Computed values

## ordered Ge$_{0.5}$Si$_{0.5}$S$_2$ in I$\bar{4}$, Va$_{\mathrm{Si}}$, in the growth that favours it most
r2SCAN with HSE06 band edges results
remark: further charges may be stable
formation energy with Fermi level at valence band top (charge -3): 10.89 eV
formation energy with Fermi level at valence band top (charge -4): 14.93 eV

## NbO(AsO$_4$) in P4/n, Cl$_{\mathrm{O}}$, site 2c at 0.25 0.25 0.73, in the growth that favours it most
r2SCAN with HSE06 band edges results
remark: further charges may be stable
formation energy with Fermi level at valence band top (charge 0): 2.73 eV

## HgBeS$_2$ in Pna2$_1$, Va$_{\mathrm{Hg}}$, in the growth that favours it most
r2SCAN with HSE06 band edges results
remark: further charges may be stable
formation energy with Fermi level at valence band top (charge +4): 0.56 eV
formation energy with Fermi level at valence band top (charge +2): 0.56 eV
formation energy with Fermi level at valence band top (charge 0): 2.16 eV
formation energy with Fermi level at valence band top (charge -1): 2.89 eV
formation energy with Fermi level at valence band top (charge -2): 3.68 eV

## monoclinic Ga$_2$Se$_3$, Ga$_{\mathrm{i}}$, in the growth that favours it most
r2SCAN with HSE06 band edges results
formation energy with Fermi level at valence band top (charge +3): -1.03 eV
formation energy with Fermi level at valence band top (charge +2): 0.10 eV
formation energy with Fermi level at valence band top (charge +1): 0.96 eV
formation energy with Fermi level at valence band top (charge 0): 2.83 eV
formation energy with Fermi level at valence band top (charge -1): 4.81 eV

## Sn(SO$_3$)$_2$ in P2$_1$/c, H$_{\mathrm{i}}$, in the growth that favours it most
r2SCAN with HSE06 band edges results
formation energy with Fermi level at valence band top (charge +1): -0.98 eV
formation energy with Fermi level at valence band top (charge 0): 2.36 eV
formation energy with Fermi level at valence band top (charge -1): 5.20 eV

## MgGeO$_3$ ilmenite, Ge$_{\mathrm{i}}$, in the growth that favours it most
r2SCAN with HSE06 band edges results
remark: further charges may be stable
formation energy with Fermi level at valence band top (charge +4): -7.65 eV
formation energy with Fermi level at valence band top (charge 0): 7.84 eV

## Zr$_2$N$_2$Se in P6$_3$/mmc, Va$_{\mathrm{Se}}$, in the growth that favours it most
r2SCAN with HSE06 band edges results
remark: further charges may be stable
formation energy with Fermi level at valence band top (charge +2): -0.49 eV
formation energy with Fermi level at valence band top (charge +1): 0.58 eV

## zircon-type ScVO$_4$ in I4$_1$/amd, Cl$_{\mathrm{O}}$, in the growth that favours it most
r2SCAN with HSE06 band edges results
remark: further charges may be stable
formation energy with Fermi level at valence band top (charge +1): -0.62 eV
formation energy with Fermi level at valence band top (charge 0): 2.50 eV

## Cu$_3$PSe$_4$ in I$\bar{4}$2m, Se$_{\mathrm{i}}$, in the growth that favours it most
r2SCAN with HSE06 band edges results
remark: further charges may be stable
formation energy with Fermi level at valence band top (charge 0): 2.52 eV
formation energy with Fermi level at valence band top (charge -1): 3.66 eV
formation energy with Fermi level at valence band top (charge -2): 4.60 eV

## SrGa$_2$Ge$_2$O$_8$ in P2$_1$/c, Va$_{\mathrm{Ge}}$, site 4e at 0.44 0.7 0.06, in the growth that favours it most
r2SCAN with HSE06 band edges results
remark: further charges may be stable
formation energy with Fermi level at valence band top (charge +3): 2.06 eV
formation energy with Fermi level at valence band top (charge +2): 2.98 eV
formation energy with Fermi level at valence band top (charge +1): 3.95 eV
formation energy with Fermi level at valence band top (charge 0): 5.88 eV
formation energy with Fermi level at valence band top (charge -1): 9.14 eV

## brannerite-type ZnV2O6 in C2/m, interstitial O, in the growth that favours it most
r2SCAN with HSE06 band edges results
formation energy with Fermi level at valence band top (charge +4): -0.88 eV
formation energy with Fermi level at valence band top (charge +3): -0.74 eV
formation energy with Fermi level at valence band top (charge +1): 1.10 eV
formation energy with Fermi level at valence band top (charge 0): 2.48 eV
formation energy with Fermi level at valence band top (charge -1): 5.77 eV
formation energy with Fermi level at valence band top (charge -2): 7.81 eV

## SnS$_2$ in Fd$\bar{3}$m, H$_{\mathrm{i}}$, in the growth that favours it most
r2SCAN with HSE06 band edges results
formation energy with Fermi level at valence band top (charge +1): -0.53 eV
formation energy with Fermi level at valence band top (charge 0): 1.50 eV
formation energy with Fermi level at valence band top (charge -1): 3.70 eV

## HfSnO$_4$ in Cmmm, Cl$_{\mathrm{O}}$, site 4i at 0 0.31 0, in the growth that favours it most
r2SCAN with HSE06 band edges results
remark: further charges may be stable
formation energy with Fermi level at valence band top (charge +1): -0.29 eV
formation energy with Fermi level at valence band top (charge -1): 8.21 eV

## Pb$_4$O(BO$_3$)(PO$_4$) in P2$_1$/c, Va$_{\mathrm{O}}$, site 4e at 0.21 0.72 0.16, in the growth that favours it most
r2SCAN with HSE06 band edges results
remark: further charges may be stable
formation energy with Fermi level at valence band top (charge +2): -3.27 eV
formation energy with Fermi level at valence band top (charge +1): -0.97 eV
formation energy with Fermi level at valence band top (charge 0): 1.18 eV

## Sr$_2$Bi$_2$O$_5$ in P2$_1$/m, H$_{\mathrm{i}}$, in the growth that favours it most
r2SCAN with HSE06 band edges results
formation energy with Fermi level at valence band top (charge +1): -1.13 eV
formation energy with Fermi level at valence band top (charge -1): 4.10 eV

## Ca$_{11}$Al$_{14}$O$_{32}$ in C2, Al$_{\mathrm{i}}$, in the growth that favours it most
r2SCAN with HSE06 band edges results
remark: further charges may be stable
formation energy with Fermi level at valence band top (charge +1): -2.95 eV

## ordered CdSnAs$_{0.5}$P$_{1.5}$ in C2, O$_{\mathrm{P}}$, site 2b at 0 0.75 0.5, in the growth that favours it most
r2SCAN+rVV10 with HSE06 band edges results
remark: further charges may be stable
formation energy with Fermi level at valence band top (charge +1): 1.17 eV
formation energy with Fermi level at valence band top (charge 0): 1.96 eV
formation energy with Fermi level at valence band top (charge -1): 2.63 eV

## SrZn$_2$As$_2$ in P$\bar{3}$m1, Va$_{\mathrm{Sr}}$, in the growth that favours it most
r2SCAN with HSE06 band edges results
formation energy with Fermi level at valence band top (charge 0): 1.13 eV
formation energy with Fermi level at valence band top (charge -1): 1.15 eV
formation energy with Fermi level at valence band top (charge -2): 1.21 eV

## AgTaO$_3$ in R$\bar{3}$c, tantalum-site vanadium, in equilibrium with the phases into which the crystal would decompose
r2SCAN with HSE06 band edges results
remark: further charges may be stable
formation energy with Fermi level at valence band top (charge -2): 5.64 eV
formation energy with Fermi level at valence band top (charge -3): 8.64 eV

## TiO2-II in Pbcn, Cr on Ti's site, in the growth that favours it most
r2SCAN with HSE06 band edges results
formation energy with Fermi level at valence band top (charge +2): -2.54 eV
formation energy with Fermi level at valence band top (charge +1): -1.11 eV
formation energy with Fermi level at valence band top (charge 0): 0.46 eV
formation energy with Fermi level at valence band top (charge -1): 2.36 eV

## 2H-WS2 in P63/mmc, Sn on S's site, in the growth that favours it most
r2SCAN+rVV10 with HSE06 band edges results
formation energy with Fermi level at valence band top (charge +2): 2.56 eV
formation energy with Fermi level at valence band top (charge +1): 2.32 eV
formation energy with Fermi level at valence band top (charge 0): 2.38 eV
formation energy with Fermi level at valence band top (charge -1): 3.03 eV
formation energy with Fermi level at valence band top (charge -2): 4.16 eV

## La$_2$(SeO$_3$)$_3$ in Pnma, C$_{\mathrm{O}}$, site 8d at 0.06 0.66 0.76, in the growth that favours it most
r2SCAN with HSE06 band edges results
remark: further charges may be stable
formation energy with Fermi level at valence band top (charge +4): -2.79 eV
formation energy with Fermi level at valence band top (charge +3): -1.23 eV
formation energy with Fermi level at valence band top (charge +1): 1.26 eV
formation energy with Fermi level at valence band top (charge 0): 3.46 eV

## Cd$_2$BeO$_3$ in Cmc2$_1$, Li$_{\mathrm{Cd}}$, in the growth that favours it most
r2SCAN with HSE06 band edges results
formation energy with Fermi level at valence band top (charge +1): 1.17 eV
formation energy with Fermi level at valence band top (charge 0): 1.29 eV
formation energy with Fermi level at valence band top (charge -1): 2.00 eV

## La$_4$Si$_2$O$_7$S$_3$ in I4$_1$/amd, Va$_{\mathrm{La}}$, site 16h at 0 0.01 0.34, in the growth that favours it most
r2SCAN with HSE06 band edges results
formation energy with Fermi level at valence band top (charge +1): 1.83 eV
formation energy with Fermi level at valence band top (charge 0): 3.33 eV
formation energy with Fermi level at valence band top (charge -1): 3.98 eV
formation energy with Fermi level at valence band top (charge -2): 4.66 eV
formation energy with Fermi level at valence band top (charge -3): 5.89 eV